First-principles data

When Fr2RbYbCl6 in Fm-3m, #225 is calculated with r2SCAN+rVV10, the other spins edge below the valence band top is 0.16 eV and the other spins edge above the conduction band bottom is 4.56 eV.